Computed values

DFT-r2SCAN run on tetragonal V2O5 (space group No. 87) finished: incompressibility = 34 GPa; vs experiment: V2O5 (Pmmn): bulk modulus = 50 GPa
r²SCAN+rVV10 run on tetragonal In2PoSe2 (space group No. 109) finished: principal EFG component V_zz at the In site = -8.72 ×10²¹ V/m², asymmetry parameter of the electric field gradient at In = 0.34, abs(C_Q) for In = 163 MHz, highest ν_NQR(In) = 26.9 MHz, principal EFG component V_zz at the Po site = -130 ×10²¹ V/m², asymmetry parameter of the electric field gradient at Po = 0.06
DFT-r2SCAN run on Ag2S2O7 (space group P-1) finished: elastic modulus c45 = -2.0 GPa, elastic modulus c46 = 0.9 GPa, elastic modulus c56 = 2.1 GPa
DFT-HSE06 run on orthorhombic Nd2Bi2Ti3O12 (space group No. 41) finished: mass per unit volume = 7.17 g/cm3, ΔE vs. competing phases = -3 meV atom⁻¹